Computed values

Within MACE-MPA-0 (machine-learned potential), Li<sub>2</sub>In [Cmcm, no. 63] is found to have a unit cell volume of 224.7 Å³ and a number of formula units Z of 4.
Within PET-OMat-S (machine-learned potential), Hg4SiGe3 [R3m] is found to have a unit cell volume (hexagonal axes) of 666.4 Å³, a number of formula units Z of 3 and a volume per atom of 27.77 Å³.
Within rev-vdW-DF2, Si<sub>2</sub>S<sub>3</sub> [R-3, no. 148] is found to have a unit cell volume (hexagonal axes) of 603.3 Å³ and a number of atoms in the cell of 30.
BaPbTi<sub>2</sub>O<sub>6</sub> [Amm2, no. 38] was studied in GGA-PBE (remark: doubtful: it relaxed to a cell whose proportions differ from the given one's by over 8%), where its cell volume V (20 atoms) equals 278.3 Å³.
Within r2SCAN meta-GGA, ZrRhNiCu [Pmmm] is found to have a unit-cell volume (Z = 1) of 56.06 Å³.
K<sub>2</sub>Zn(SO<sub>4</sub>)<sub>2</sub>·6H<sub>2</sub>O Tutton salt was studied in r2SCAN meta-GGA, where its unit-cell volume equals 646.7 Å³ and its number of formula units Z equals 2.
Ba2ZrTiO6 [Amm2] was studied in PET-OMAD-S (machine-learned potential), where its volume of the conventional unit cell equals 276.7 Å³, its number of formula units Z equals 2 and its volume per atom equals 13.84 Å³.
Within r2SCAN+U, Na<sub>2</sub>Fe(SO<sub>4</sub>)F<sub>3</sub> [P2<sub>1</sub>/m, no. 11] is found to have a volume of the unit cell (Z = 2) of 271.3 Å³ and a volume per atom of 12.33 Å³.
YbUTe4 [Imm2] was studied in r2SCAN+rVV10, where its conventional cell volume equals 364.9 Å³, its number of formula units Z equals 2 and its volume per atom equals 30.41 Å³.
Within mBEEF, NiIr<sub>7</sub> [Fm-3m, no. 225] is found to have a volume of the unit cell (32 atoms) of 427.0 Å³ and a volume per atom of 13.34 Å³.
Al<sub>2</sub>Ir [P4/mmm, no. 123] was studied in MACE-MPA-0 (machine-learned potential), where its volume of the conventional unit cell equals 51.04 Å³ and its number of formula units Z equals 1.
NbS2 [P63mc] was studied in r2SCAN+D3(BJ), where its unit cell volume equals 116.9 Å³ and its number of formula units Z equals 2.
Within GGA-PBEsol, Sc<sub>3</sub>GaO [C2/c, no. 15] is found to have a cell volume V of 347.5 Å³, a number of atoms in the cell of 20 and a volume per atom of 17.38 Å³.
ScRhSnAl<sub>4</sub> [P4/mmm, no. 123] was studied in HSE06 hybrid DFT, where its unit-cell volume equals 124.6 Å³, its number of atoms in the cell equals 7 and its volume per atom equals 17.80 Å³.
NaP<sub>3</sub>O<sub>4</sub>Br<sub>2</sub> [Amm2, no. 38] was studied in PBEsol+D3(BJ), where its cell volume V (Z = 2) equals 275.5 Å³.
KNaSr<sub>3</sub>Ir<sub>8</sub>Si<sub>8</sub> [I4mm, no. 107] was studied in r2SCAN+rVV10, where its cell volume (Z = 2) equals 785.4 Å³.
K<sub>2</sub>Hg<sub>2</sub>SbAs [P3m1, no. 156] was studied in r2SCAN+rVV10, where its conventional cell volume equals 187.3 Å³ and its number of atoms in the cell equals 6.
Within GGA-PBE, manganese aluminium boride MAB phase is found to have a volume of the conventional unit cell of 91.00 Å³, a number of atoms in the cell of 10 and a volume per atom of 9.100 Å³.
Sr<sub>3</sub>SbBr<sub>3</sub> [Pm-3m, no. 221] was studied in r2SCAN+rVV10, where its volume of the unit cell (Z = 1) equals 260.8 Å³ and its volume per atom equals 37.26 Å³.
AgCuIn2 [P-3m1] was studied in PET-OMat-S (machine-learned potential), where its volume of the conventional unit cell equals 86.29 Å³, its number of atoms in the cell equals 4 and its volume per atom equals 21.57 Å³.
Within PBEsol+D3(BJ), InSn [P-6m2, no. 187] is found to have a unit-cell volume of 49.03 Å³ and a number of formula units Z of 1.
Within revPBE, wurtzite InSb [P63mc] is found to have a unit cell volume of 148.7 Å³, a number of atoms in the cell of 4 and a volume per atom of 37.17 Å³.
Within SOGGA, Pb<sub>3</sub>SnS<sub>2</sub>Se<sub>2</sub> [Pmm2, no. 25] is found to have a unit cell volume (8 atoms) of 208.8 Å³ and a volume per atom of 26.10 Å³.
LaAg<sub>3</sub>AuIn [R3m, no. 160] was studied in HSE06 hybrid DFT, where its cell volume (hexagonal axes, Z = 3) equals 384.2 Å³.
WSeTe [R3m] was studied in r2SCAN+D3(BJ), where its unit cell volume (hexagonal axes) equals 205.9 Å³, its number of atoms in the cell equals 9 and its volume per atom equals 22.88 Å³.
Within r2SCAN-L, Hf3TiN4 [Pmmm] is found to have a unit cell volume (8 atoms) of 89.12 Å³.
WRe<sub>3</sub>O<sub>12</sub> [Pmm2, no. 25] was studied in rev-vdW-DF2, where its unit cell volume equals 199.8 Å³ and its number of formula units Z equals 1.
K<sub>8</sub>As<sub>2</sub>Te [Immm, no. 71] was studied in r2SCAN+rVV10, where its unit cell volume (22 atoms) equals 774.2 Å³ and its volume per atom equals 35.19 Å³.
Within GGA-PBEsol, hafnium(IV) oxide (HfO<sub>2</sub>) [P3<sub>2</sub>21, no. 154] is found to have a unit-cell volume of 218.4 Å³, a number of atoms in the cell of 9 and a volume per atom of 24.26 Å³.
WAu<sub>4</sub> [I4/m, no. 87] was studied in EAM (force field), where its cell volume V (10 atoms) equals 173.7 Å³.
PbSnSSe [P4/mmm] was studied in DFT-LDA, where its cell volume (Z = 1) equals 101.8 Å³.
WGeSi [I4mm] was studied in r2SCAN+D3(BJ)-ATM, where its volume of the unit cell equals 84.58 Å³, its number of atoms in the cell equals 6 and its volume per atom equals 14.10 Å³.